formula & symmetry & method & result \\
\hline
NbRuMo4 & P3m1 & r2SCAN+SOC & unit-cell volume (Z = 1) 93.99 Å³ \\
rutile (titanium(IV) oxide) & - & r2SCAN & unit cell volume (6 atoms) 62.40 Å³; volume per atom 10.40 Å³ \\
BiInTi4 & Cmmm & r2SCAN & unit cell volume (Z = 2) 227.5 Å³; volume per atom 18.96 Å³ \\
ZnAu2 & P63/mmc & r2SCAN & unit cell volume 98.34 Å³; number of formula units Z 2; volume per atom 16.39 Å³ \\